Crystal & Symmetry & Functional & Result \\
\hline
WOI$_3$ & P4$_2$/mnm, no. 136 & r2SCAN+U+rVV10 & isochoric heat capacity (50 K) 54.5 J/(mol K); isochoric heat capacity (100 K) 84.5 J/(mol K); isochoric heat capacity (200 K) 106.5 J/(mol K); isochoric heat capacity (298 K) 114.5 J/(mol K); isochoric heat capacity (600 K) 121.5 J/(mol K); isochoric heat capacity (1000 K) 123.5 J/(mol K) \\
BaYPd$_2$As$_2$ & P-3m1, no. 164 & r²SCAN & energy above hull 0.0 meV/atom; cohesive energy 4.56 eV/atom; states at Fermi level 0.23 per eV per atom; unenhanced Sommerfeld coefficient 3.24 mJ/(mol K²); density 7.08 g/cm³ \\